Task: estimate the r²SCAN+rVV10 shifted to the HSE06 gap result for orthorhombic C7H8N2O3 (#62).
Answer: refractive index at long wavelengths 1.92, electronic permittivity 3.68, refractive index at 589 nm 2.23, birefringence at long wavelengths 0.611, birefringence at 589 nm 1.169 and onset of direct absorption at 1 per μm 2.33 eV